Calculated properties

LDA run on LaRh [Cmcm] finished: cell volume (8 atoms) = 175.7 Å³, volume per atom = 21.96 Å³
PBEsol run on Zr4Al2N [Pmma] finished: volume of the conventional unit cell = 257.7 Å³, number of formula units Z = 2